## AuAlNI (R3m)
rev-vdW-DF2 results
conventional cell volume (hexagonal axes): 246.1 Å³
number of formula units Z: 3
volume per atom: 20.51 Å³

## potassium barium manganese bromide K2BaMnBr6 (No. 164)
PBEsol results
cell volume (Z = 1): 380.0 Å³
volume per atom: 38.00 Å³